* Ni(NH2SO3)2·4H2O [P-1]: hybrid DFT (HSE06) calculated band gap E$_g$ 5.90 eV
* LaTa$_2$Ni$_9$ [R-3m]: DFT (r2SCAN) imaginary dielectric function ε$_2$ (interband only) at 3 eV 14, imaginary dielectric function ε$_2$ (interband only) at 5 eV 8.3